First-principles data

Task: estimate the r2SCAN+rVV10 result for orthorhombic AgSCl₅ (Imma, #74).
Answer: cell volume 767.2 Å³ and number of formula units Z 4

Task: estimate the PBE result for CaNiBN (P4/nmm).
Answer: cell volume (8 atoms) 95.12 Å³

Task: estimate the MACE-MPA-0 (machine-learned potential) result for LuGaAl2O6 (Cm).
Answer: cell volume 224.0 Å³, number of formula units Z 2 and volume per atom 11.20 Å³

Q: What does PBE give for trigonal Nb₆C₃Te₅ (P31m, #157)?
A: The cell volume is 311.1 Å³ and the number of atoms in the cell is 14.

Task: estimate the r2SCAN result for 2H-NiSrO₃.
Answer: cell volume 118.6 Å³ and number of formula units Z 2

Q: What does r2SCAN+SOC give for tetragonal Zn₃Au₂Rh (P4/mmm, #123)?
A: The cell volume is 88.65 Å³ and the number of atoms in the cell is 6.

Q: What does r2SCAN give for orthorhombic RhLa (Cmcm, #63)?
A: The cell volume is 189.0 Å³ and the number of atoms in the cell is 8.

Task: estimate the vdW-DF2 result for monoclinic ordered Zn₀.₅Cd₀.₅S₀.₅Se₀.₅ (Cm, #8).
Answer: cell volume 428.2 Å³ and number of atoms in the cell 16

Task: estimate the MS0 result for orthorhombic InAgSe₂ (Pmn2₁, #31).
Answer: cell volume (Z = 2) 226.4 Å³ and volume per atom 28.30 Å³

Q: What does r2SCAN give for orthorhombic Be₂CdS₃ (Cmc2₁, #36)?
A: The cell volume is 416.6 Å³ and the number of atoms in the cell is 24.

Q: What does PBE give for Cu2Zn3O5 (R3m)?
A: The cell volume (hexagonal axes, 30 atoms) is 363.3 Å³ and the volume per atom is 12.11 Å³.

Task: estimate the WC result for tetragonal AuInO (P4/mmm, #123) (remark: doubtful: it relaxed to a cell whose proportions differ from the given one's by over 8%).
Answer: cell volume (3 atoms) 51.99 Å³